First-principles data

Formula	Symmetry	Functional	Rms displacement at 298 K (S, a) [Å]	Rms displacement at 298 K (S, b) [Å]	Rms displacement at 298 K (S, c) [Å]
olivine-type Mn2SiS4	Pnma	DFT-r2SCAN	0.096	0.097	0.088